Calculations on Hf3Zr2In (Cmmm, no. 65) with DFT (r2SCAN) yield a bulk elastic modulus of 102 GPa.
With DFT (r2SCAN), we obtain for Mg3Ag4Zn2 (C2/m) a bulk elastic modulus of 79 GPa.
Calculations on SrYAl2 (Amm2) with DFT-PBEsol yield a bulk elastic modulus of 40 GPa.
Calculations on CaScNi2Ge2 (P-3m1, no. 164) with DFT (r2SCAN) yield a bulk elastic modulus of 88 GPa.
With DFT (r2SCAN), we obtain for Sc2Ni3PtGa2 (P3m1, no. 156) a bulk elastic modulus of 140 GPa.
With DFT (r2SCAN), we obtain for CaMg4Zn2 (P42/mnm, no. 136) a bulk elastic modulus of 42 GPa.
With PET-OMAD-S (machine-learned potential), we obtain for Na2Cd2SSe2 (C2/m, no. 12) a bulk elastic modulus of 24 GPa.
Calculations on Ni5Pt2 (C2/m, no. 12) with DFT (r2SCAN) yield a bulk elastic modulus of 224 GPa.